First-principles data

intermetallic Zr₄PdHg in P4/mmm / PBEsol+DMFT / electronic specific-heat coefficient γ 11.898 mJ/(mol K²)
BCr₃P in Cmcm, in the Cr₃CP lattice / PBEsol+DMFT / electronic specific-heat coefficient γ 18.390 mJ/(mol K²)
tantalum tungsten vanadium sulfide (Ta₂WVS₈) in P3m1 / PBEsol+DMFT / electronic specific-heat coefficient γ 25.20 mJ/(mol K²)
MgRuRhSi in F-43m / PBEsol+DMFT / electronic specific-heat coefficient γ 2.804 mJ/(mol K²)